Simulation summary

Formula, Symmetry, Method, Result
Na2CoGeO4, Pc, r2SCAN+U, lowest optical phonon frequency ω_opt(Γ) 101 cm-1
AgGa2AsSe2, I-4m2, r2SCAN+rVV10, lowest optical phonon frequency ω_opt(Γ) 33 cm-1; highest zone-centre vibrational frequency including the LO shift 288 cm-1